First-principles data

According to r2SCAN+rVV10, 2H-MoSe2 has a heat capacity per unit mass at 300 K of 0.270 J g⁻¹ K⁻¹. According to r2SCAN, LiNbO3-type MgTiO3 has a heat capacity per unit mass at 300 K of 0.772 J g⁻¹ K⁻¹. At the r2SCAN level, zinc-blende GeSi shows a heat capacity per unit mass at 300 K of 0.427 J g⁻¹ K⁻¹. At the r2SCAN+rVV10 level, BaAgBi (No. 194) shows a heat capacity per unit mass at 300 K of 0.165 J g⁻¹ K⁻¹.